Crystal & Symmetry & Method & Result \\
\hline
Y4N3S & R-3m, No. 166 & r2SCAN meta-GGA & unit cell volume (hexagonal axes, 24 atoms) 387.8 Å³ \\
Ru2Pt & P6_3/mmc, No. 194 & DFT (PBEsol) & unit cell volume (6 atoms) 83.58 Å³; volume per atom 13.93 Å³ \\
Zn3SeTe2 & P3m1, No. 156 & DFT (PBEsol) & unit cell volume 156.3 Å³; number of atoms in the cell 6 \\
Cd2Hg2ZnTe5 & Cm, No. 8 & revPBE0 & unit cell volume (20 atoms) 692.9 Å³; volume per atom 34.64 Å³ \\
CaAgCu4 & F-43m, No. 216 & r2SCAN meta-GGA & unit cell volume 359.4 Å³; number of formula units Z 4 \\
Mn2Co3Ge & P-3m1 & DFT (PBEsol) & unit cell volume (Z = 2) 134.9 Å³; volume per atom 11.24 Å³ \\
CuAl3O6 & Ia-3, No. 206 & r2SCAN meta-GGA & unit cell volume (80 atoms) 720.8 Å³ \\
PbZrSi2O8 & P2/c, No. 13 & r2SCAN+rVV10 & unit cell volume 307.0 Å³; number of atoms in the cell 24 \\
AgCuSn & I4/mmm, No. 139 & PET-OMAD-S (machine-learned potential) & unit cell volume 212.7 Å³; number of atoms in the cell 12 \\
face-centered cubic Au & - & DFT (PBE) & unit cell volume 72.78 Å³; number of atoms in the cell 4; volume per atom 18.19 Å³ \\
Ru4Rh3 & P6_3/m, No. 176 & PET-OMat-S (machine-learned potential) & unit cell volume (14 atoms) 194.3 Å³ \\
C13H19ClO3 & P21 & r2SCAN+rVV10 & unit cell volume 602.6 Å³; number of formula units Z 2 \\